Calculated properties

DFT (r2SCAN) gives monoclinic La2NiAg2 in C2/m a nickel electric field gradient (Vzz) of -7.52 ×10²¹ V/m², an asymmetry parameter η of the Ni EFG tensor of 0.47, a Ni NQCC (absolute value) of 29.4 MHz and a max. NQR freq. (Ni) of 15.3 MHz. DFT (r2SCAN) predicts that orthorhombic La2O2(O2) in Immm has a lanthanum electric field gradient (Vzz) of 8.27 ×10²¹ V/m², an asymmetry parameter η of the La EFG tensor of 0.15, a La NQCC (absolute value) of 41.2 MHz and a max. NQR freq. (La) of 8.81 MHz.